DFT results

r2SCAN shifted to the HSE06 gap gives Na₅NpS₅ (C2/m) a computed excess of the optical onset over the energy gap of 0.06 eV, a photon energy hν at the 10 per micron onset of direct absorption of 2.30 eV, a linear absorption coefficient (direct transitions, 589 nm) of 2.8 per μm and an ideal PCE at 0.5 μm absorber thickness (direct transitions only) of 23.4 %.
r2SCAN gives V₃W₂Cr (Cmmm) a DOS at EF of 0.78 per eV per atom.